Computed values

Task: estimate the HSE06 result for NbHf$_{2}$O$_{6}$ (P2$_{1}$/c, no. 14).
Answer: conventional cell volume 408.2 Å³ and number of formula units Z 4